First-principles data

the study of adsorption in BEEF-vdW (on RPBE's structures) gives the hexagonal TiB₂ (10-10) surface (slab: large) a BEEF-vdW uncertainty in the adsorption energy of CO of 0.18 eV.